{"compound": "Ga12CuLa4", "space_group": "No. 229", "method": "r2SCAN", "elastic stiffness C11 [GPa]": 114, "elastic stiffness C12 [GPa]": 49.8, "elastic stiffness C44 [GPa]": 53.2}
{"compound": "IrMoHf2", "space_group": "No. 123", "method": "r2SCAN", "elastic stiffness C11 [GPa]": 298, "elastic stiffness C12 [GPa]": 142, "elastic stiffness C13 [GPa]": 153, "elastic stiffness C33 [GPa]": 291, "elastic stiffness C44 [GPa]": 80.4, "elastic stiffness C66 [GPa]": 120}
{"compound": "ZnPd2CoSc4", "space_group": "No. 166", "method": "r2SCAN", "elastic stiffness C11 [GPa]": 162, "elastic stiffness C12 [GPa]": 79.7, "elastic stiffness C13 [GPa]": 73.7, "elastic stiffness C33 [GPa]": 164, "elastic stiffness C44 [GPa]": 41.5, "elastic stiffness C14 [GPa]": -4.8}
{"compound": "SrLaSe2", "space_group": "P4/mmm", "method": "r²SCAN+rVV10", "elastic stiffness C11 [GPa]": 106, "elastic stiffness C12 [GPa]": 63.7, "elastic stiffness C13 [GPa]": 16.1, "elastic stiffness C33 [GPa]": 148, "elastic stiffness C44 [GPa]": 23.0, "elastic stiffness C66 [GPa]": 69.1}
{"compound": "SnGa2FeO6", "space_group": "No. 1", "method": "r²SCAN+U", "elastic stiffness C45 [GPa]": -5.3, "elastic stiffness C46 [GPa]": -6.0, "elastic stiffness C56 [GPa]": 11.9}
{"compound": "RuSr3LiO6", "space_group": "No. 167", "method": "r2SCAN", "elastic stiffness C11 [GPa]": 201, "elastic stiffness C12 [GPa]": 80.0, "elastic stiffness C13 [GPa]": 52.5, "elastic stiffness C33 [GPa]": 183, "elastic stiffness C44 [GPa]": 46.9, "elastic stiffness C14 [GPa]": -4.0}
{"compound": "indium oxide bromide", "space_group": "No. 59", "method": "r²SCAN+rVV10", "elastic stiffness C11 [GPa]": 128, "elastic stiffness C12 [GPa]": 44.9, "elastic stiffness C13 [GPa]": 14.8, "elastic stiffness C22 [GPa]": 118, "elastic stiffness C23 [GPa]": 13.8, "elastic stiffness C33 [GPa]": 31.0}
{"compound": "CrYSe3", "space_group": "No. 62", "method": "r2SCAN", "elastic stiffness C44 [GPa]": 37.3, "elastic stiffness C55 [GPa]": 39.4, "elastic stiffness C66 [GPa]": 55.7}